Computed values

α-silicon nitride (P31c, trigonal) by MACE-MPA-0 (machine-learned potential) -> volume of the conventional unit cell 298.0 Å³, number of formula units Z 4
monoclinic PtSi15O32 (C2/m, monoclinic) by DFT (PBEsol) -> unit cell volume (Z = 2) 771.8 Å³
orthorhombic potassium niobate (Amm2, orthorhombic) by r2SCAN+rVV10 -> unit cell volume 128.7 Å³, number of atoms in the cell 10
tetragonal CuRh4Hf5 (P4/mmm, tetragonal) by DFT (r2SCAN) -> volume of the conventional unit cell (10 atoms) 171.1 Å³
tetragonal gold(I) bromide (P4_2/ncm, tetragonal) by PET-MAD-S 1.6+D3(BJ) (machine-learned potential) -> unit cell volume 218.8 Å³, number of formula units Z 4
MgTe (Cmc21) by PET-MAD-S 1.6 (machine-learned potential) -> volume of the conventional unit cell 270.5 Å³, number of atoms in the cell 8
In3GaS4 (I-42m) by PET-OMat-S (machine-learned potential) -> cell volume V 405.0 Å³, number of formula units Z 2
tetragonal BiLiCa (I4/mmm, tetragonal) by PET-OMAD-S (machine-learned potential) -> unit-cell volume 321.2 Å³, number of formula units Z 4